Computed values

MgTiIrZn [F4̄3m]
functional: LAK
reflectivity R(λ = 589 nm): 54.60 %
index of refraction n for 589 nm light: 3.834
extinction coefficient at 589 nm: 3.227
index of refraction n for 193 nm light: 1.109
extinction coefficient at 193 nm: 2.202

CaWF₆ [Fm3̄m]
functional: GGA-PBEsol
reflectivity R(λ = 589 nm): 3.257 %
index of refraction n for 589 nm light: 1.440
extinction coefficient at 589 nm: 0.007
index of refraction n for 193 nm light: 2.358
extinction coefficient at 193 nm: 0.910

Zr2Ta3Cr [R-3m]
functional: GGA-PBEsol
reflectivity R(λ = 589 nm): 61.74 %
index of refraction n for 589 nm light: 4.054
extinction coefficient at 589 nm: 4.104
index of refraction n for 193 nm light: 1.392
extinction coefficient at 193 nm: 2.707

Mo2Al3 [I4/mmm], at 6 GPa
functional: TM
reflectivity R(λ = 589 nm): 57.35 %
index of refraction n for 589 nm light: 3.123
extinction coefficient at 589 nm: 3.505
index of refraction n for 193 nm light: 2.013
extinction coefficient at 193 nm: 2.891

Cd₃PbS₃Se [P4/mmm], using the Cd₃HgS₃Se cell parameters
functional: TM
reflectivity R(λ = 589 nm): 37.28 %
index of refraction n for 589 nm light: 3.952
index of refraction n for 193 nm light: 1.402
extinction coefficient at 193 nm: 1.891

Ag3Ge [Pmmn]
functional: r²SCAN
reflectivity R(λ = 589 nm): 62.44 %
index of refraction n for 589 nm light: 3.351
extinction coefficient at 589 nm: 4.093
index of refraction n for 193 nm light: 1.004
extinction coefficient at 193 nm: 1.667

MoSn₂S₂Se₄ [P3m1], at 1.5 gigapascals
functional: rev-vdW-DF2
reflectivity R(λ = 589 nm): 39.72 %
index of refraction n for 589 nm light: 3.926
extinction coefficient at 589 nm: 1.336
index of refraction n for 193 nm light: 1.620
extinction coefficient at 193 nm: 2.395